Simulation summary

Crystal & Space group & System & Functional & Result \\
\hline
HgTe$_{2}$O$_{5}$ & P2$_{1}$, #4 & - & a learned potential, harmonic, on a structure that the potential relaxed and DFT didn't & ratio of the lowest phonon gap's upper edge to its lower (1 if there is no gap) by a learned potential 1.14; zero-point energy by a learned potential 57.3 meV per atom; vibrational entropy at 298 K by a learned potential 221.6 J/(mol K) \\
RbBaAs & P63/mmc & element: Ba & PET-OMAD, harmonic (on a structure that the potential relaxed and DFT didn't) & ratio of the lowest phonon gap's upper edge to its lower (1 if there is no gap) by a learned potential 1; zero-point energy by a learned potential 14.8 meV per atom; vibrational entropy at 298 K by a learned potential 153.6 J/(mol K); harmonic heat capacity at 298 K by a learned potential 73.8 J/(mol K); mean frequency of Ba's vibrations by a learned potential 81 cm⁻¹; root-mean-square displacement of Ba along one axis at 298 K by a learned potential 0.133 Å \\
Be$_{2}$MnF$_{6}$ & C2/c, #15 & - & PET-OMat, harmonic (on a structure that the potential relaxed and DFT didn't) & ratio of the lowest phonon gap's upper edge to its lower (1 if there is no gap) by a learned potential 1.1; zero-point energy by a learned potential 69.6 meV per atom; vibrational entropy at 298 K by a learned potential 186.3 J/(mol K); harmonic heat capacity at 298 K by a learned potential 167.4 J/(mol K) \\
Ca$_{2}$SbO$_{3}$(OH)$_{3}$ & P6$_{3}$cm, #185 & - & a learned potential, harmonic, on a structure that the potential relaxed and DFT didn't & ratio of the lowest phonon gap's upper edge to its lower (1 if there is no gap) by a learned potential 1.04; zero-point energy by a learned potential 128.2 meV per atom; vibrational entropy at 298 K by a learned potential 170 J/(mol K) \\
ordered HgSe$_{0.25}$S$_{0.75}$ & Pm, #6 & - & PET-MAD, harmonic (on a structure that the potential relaxed and DFT didn't) & ratio of the lowest phonon gap's upper edge to its lower (1 if there is no gap) by a learned potential 1.37; zero-point energy by a learned potential 25.3 meV per atom; vibrational entropy at 298 K by a learned potential 92.6 J/(mol K); harmonic heat capacity at 298 K by a learned potential 47.0 J/(mol K) \\
Cs2NaRhF6 & #225 & - & a learned potential, harmonic, on a structure that the potential relaxed and DFT didn't & ratio of the lowest phonon gap's upper edge to its lower (1 if there is no gap) by a learned potential 1.14; zero-point energy by a learned potential 43.5 meV per atom; vibrational entropy at 298 K by a learned potential 292 J/(mol K) \\
Rb$_{2}$BaTe$_{2}$ & P$\bar{3}$m1, #164 & element: Ba & PET-MAD, harmonic (on a structure that the potential relaxed and DFT didn't) & ratio of the lowest phonon gap's upper edge to its lower (1 if there is no gap) by a learned potential 1; zero-point energy by a learned potential 13.5 meV per atom; vibrational entropy at 298 K by a learned potential 265.5 J/(mol K); harmonic heat capacity at 298 K by a learned potential 123.5 J/(mol K); mean frequency of Ba's vibrations by a learned potential 66 cm⁻¹; root-mean-square displacement of Ba along one axis at 298 K by a learned potential 0.139 Å \\
Co$_{2}$NiBe$_{2}$Si & Cmcm, #63 & element: Ni & a learned potential, harmonic, on a structure that the potential relaxed and DFT didn't & ratio of the lowest phonon gap's upper edge to its lower (1 if there is no gap) by a learned potential 1.1; zero-point energy by a learned potential 60.9 meV per atom; vibrational entropy at 298 K by a learned potential 110.4 J/(mol K); mean frequency of Ni's vibrations by a learned potential 220 cm⁻¹; root-mean-square displacement of Ni along one axis at 298 K by a learned potential 0.061 Å \\
Tl$_{2}$CdSnTe$_{4}$ & I$\bar{4}$2m, #121 & element: Tl & PET-MAD, harmonic (on a structure that the potential relaxed and DFT didn't) & ratio of the lowest phonon gap's upper edge to its lower (1 if there is no gap) by a learned potential 1.18; zero-point energy by a learned potential 14.4 meV per atom; vibrational entropy at 298 K by a learned potential 444.8 J/(mol K); harmonic heat capacity at 298 K by a learned potential 196.0 J/(mol K); mean frequency of Tl's vibrations by a learned potential 32 cm⁻¹; root-mean-square displacement of Tl along one axis at 298 K by a learned potential 0.246 Å \\
LiMgNiH$_{6}$ & F$\bar{4}$3m, #216 & element: H & PET-MAD, harmonic (on a structure that the potential relaxed and DFT didn't) & ratio of the lowest phonon gap's upper edge to its lower (1 if there is no gap) by a learned potential 1.17; zero-point energy by a learned potential 149.0 meV per atom; vibrational entropy at 298 K by a learned potential 92.7 J/(mol K); harmonic heat capacity at 298 K by a learned potential 104.4 J/(mol K); mean frequency of H's vibrations by a learned potential 1082 cm⁻¹; root-mean-square displacement of H along one axis at 298 K by a learned potential 0.158 Å \\
YPd2Be5 & P-6m2 & - & a learned potential, harmonic, on a structure that the potential relaxed and DFT didn't & ratio of the lowest phonon gap's upper edge to its lower (1 if there is no gap) by a learned potential 1.15; zero-point energy by a learned potential 61.0 meV per atom; vibrational entropy at 298 K by a learned potential 170.4 J/(mol K) \\
Sc$_{2}$Se$_{3}$ & Fddd, #70 & - & a learned potential, harmonic, on a structure that the potential relaxed and DFT didn't & ratio of the lowest phonon gap's upper edge to its lower (1 if there is no gap) by a learned potential 1; zero-point energy by a learned potential 31.9 meV per atom; vibrational entropy at 298 K by a learned potential 163.5 J/(mol K) \\